DFT results

At the DFT (r2SCAN) level, Ca8Mg2Ni [C2/m] shows a second-order elastic constant C44 of 7.4 GPa, a second-order elastic constant C55 of 10.9 GPa, a second-order elastic constant C66 of 11.5 GPa, a second-order elastic constant C15 of -1.2 GPa, a second-order elastic constant C25 of 4.9 GPa and a second-order elastic constant C35 of -4.5 GPa. At the DFT (r2SCAN) level, the Ga 2p level in cubic As1 Ga4 Sb3 [P-43m] (reference: gallium, in space group 64) shows a VBM-referenced binding energy (BE) of 1116.82 eV, a core-level shift of 0.42 eV, a core-level shift in the initial-state approximation of 0.01 eV and a final-state contribution to the CLS of 0.41 eV. At the DFT (r2SCAN) level, monoclinic Au1 Ca2 Cu2 [C2/m] shows a real part of the relative permittivity at 633 nm of -6.9 and an imaginary permittivity ε″ at 633 nm of 12. At the DFT (r2SCAN) level, MnNi6Zn5 [Cmmm] shows a plasma frequency of 4.26 eV, a Fermi velocity vF (rms) of 5.29 ×10⁵ m/s, a resistivity–mean free path product (ρλ) of 15.6 ×10⁻¹⁶ Ω m², a smallest principal plasma frequency of 2.74 eV, an ωp,max of 5.31 eV and a figure of merit ρλ along the optimal transport axis of 10.7 ×10⁻¹⁶ Ω m². According to DFT (r2SCAN), tetragonal Au1 Pt1 Ti1 [P4/nmm] has a mean Bader effective charge QB of Ti of 1.65 e, a mean Bader effective charge QB of Pt of -0.97 e and a mean Bader effective charge QB of Au of -0.68 e. According to DFT (r2SCAN), GaMoO4F [P4/nmm] has a NN Mo–O separation of 1.76 Å, a NN Ga–O separation of 1.93 Å and a NN Ga–F separation of 1.94 Å. At the r2SCAN+rVV10 with HSE06 band edges level, a W_V center in orthorhombic AgVO3·H2O [Pnma] (remark: further charges may be stable) shows an unpaired electron count at charge +1 of 0.00 and an unpaired electron count at charge 0 of 1. At the DFT (r2SCAN) level, Ba2Ag2Au15 [R-3m] shows a calculated electronic band gap of 0.00 eV. At the DFT (r2SCAN) level, Zr4TaZn3 [P4/mmm] shows an average volume per atom of 19.0 A^3/atom. According to DFT (r2SCAN), orthorhombic Mo1 Ta3 [Pmma] has an imaginary part of the interband dielectric function at 0.5 eV of 83, an imaginary part of the interband dielectric function at 0.75 eV of 54, an imaginary part of the interband dielectric function at 1 eV of 42, an imaginary part of the interband dielectric function at 1.25 eV of 23, an imaginary part of the interband dielectric function at 1.5 eV of 18 and an imaginary part of the interband dielectric function at 2 eV of 16. At the DFT (r2SCAN) level, orthorhombic La1 Rh1 Zn2 [Cmcm] shows a N_5d(EF) of La in states/(eV·La atom) of 0.66, a N_4f(EF) of La in states/(eV·La atom) of 0.11, a N_4d(EF) of Rh in states/(eV·Rh atom) of 0.34 and a N_3d(EF) of Zn in states/(eV·Zn atom) of 0.008. At the r2SCAN+rVV10 level, HoI2Br [C2/m] shows a me* at 11° from a of 0.79 m_0, an electron effective mass along [010] of 1.1 m_0 and a me* (11° from c*) of 1.7 m_0. At the DFT (PBEsol) level, tetragonal Pb1 S1 Te1 Zn1 [I-4m2] shows an E_form of -0.24 eV per atom. At the MS2 level, Au2SiSe3 [Cmc21] (remark: doubtful: it includes the strain energy of another functional's geometry) shows an E_form of -0.12 eV per atom. At the r2SCAN shifted to the HSE06 gap level, orthorhombic Cu1 Hf1 Na1 Se3 [Pnma] shows a refractive index in the long-wavelength limit of 2.74, a clamped-ion dielectric permittivity ε(∞) of 7.50, a refractive index at a wavelength of 589 nm of 3.16, a Δn(λ → ∞) of 0.310, a birefringence Δn at 589 nm of 0.618 and a lowest photon energy with direct absorption coefficient α_dir ≥ 1 μm⁻¹ of 1.32 eV. At the DFT (r2SCAN) level, tetragonal Ir4 Zn1 Zr1 [P4/mmm] shows a shear modulus G of 129 GPa and a modulus of elasticity of 333 GPa. According to PET-OMat-S (machine-learned potential), cubic Pt3 V1 [Pm-3m] (+2% strain applied along the [111] axis) has a min. optical phonon freq. at Γ (imag. as negative) of 95.68 cm^-1. According to DFT (r2SCAN), orthorhombic Am1 Ce1 S3 [Pnma] (remark: Three compounds that might be among its lowest competing phases, Ce4Am11S22 (structure by analogy, space group C2/m, with 37 atoms in its primitive cell), Ce2AmS5 (structure by analogy, space group Pna2_1, with 32 atoms in its primitive cell) and Ce3AmS6 (structure by analogy, space group P2_1/m, with 20 atoms in its primitive cell), went uncalculated, so the energy above the hull may be too low; One structure of this formula that might lie lower, CeAmS3 (structure by analogy, space group P2_1/m, with 40 atoms in its primitive cell), went uncalculated, so the energy above the hull may be too low) has a ΔE_hull of 24 meV atom⁻¹. At the r2SCAN+rVV10 level, monoclinic Al1 In2 La1 Se6 [C2/c] shows a hole effective mass at 10 degrees from the crystallographic a direction of 0.50 m_0, a mh* (∥ b) of 2.2 m_0 and an effective hole mass along a direction tilted 10° from the normal to the a–b plane of 2.3 m_0. At the DFT (PBEsol) level, CdAl2SeTe3 [P1] shows an E_form of -0.49 eV per atom. At the r2SCAN+rVV10 level, monoclinic Ag2 Cd1 S3 Se1 Si1 [Pc] shows a bulk modulus K of 59 GPa. At the DFT (r2SCAN) level, tetragonal Au1 Cu3 Ge4 Y2 [P-4m2] shows a L* of 78, a CIELAB a* (+ red, − green) of 2, a yellowness (b*) of -1 and a CIELAB chroma C* of 2. At the DFT (r2SCAN) level, tetragonal Ga4 Ir1 La2 Rh3 [P-4m2] shows an unscreened Drude plasma frequency ħω_p of 3.72 eV, a minimum Drude plasma frequency over polarization directions of 2.78 eV, a lowest volume plasmon energy Ep of 13.43 eV, a fraction of incident sunlight absorbed by an opaque specimen of 40 %, a visible light transmittance of a 10 nm film of 22 % and a width of the energy range where the principal components of Re ε differ in sign of 0.00 eV. At the r2SCAN+rVV10 level, trigonal Cu3 Sr2 [P-3m1] shows a ΔE_hull of 12 meV atom⁻¹, a cohesive energy per atom of 3.29 eV per atom and a volumetric mass density of 4.59 g/cm^3.